DFT results

Within r²SCAN, the Zn-Al compound ZnAl4 (space group No. 166) is found to have a V/N of 16 Å³ per atom.